With r2SCAN, we obtain for Lu3Si3B2H (P-62m) a r2SCAN square-wire resistivity ρ (w = 8 nm, T = 300 K) of 55.1 μΩ·cm.
Calculations on WAl3B8 (P6/mmm) with r2SCAN yield an average volume per atom of 8.5 A^3/atom.
Calculations on CuBa$_2$O$_2$Cl (#166) (+1.5% uniaxial strain along [0001], other dimensions held) with PBEsol yield a theoretical band gap of 2.33 eV.
With PBEsol, we obtain for GeSi$_3$ (#115) (-1.6% biaxial strain in the (001) plane) an elastic constant C$_{44}$ of 71.53 GPa, a strain energy E$_s$ of 5.539 meV atom⁻¹, an average in-plane stress (tensile positive) of -2.748 GPa, a ν$_{VRH}$ of 0.240, a polycrystalline P-wave velocity of 7.381 km s⁻¹ and a transverse sound velocity v$_t$ of the polycrystalline aggregate of 4.314 km s⁻¹.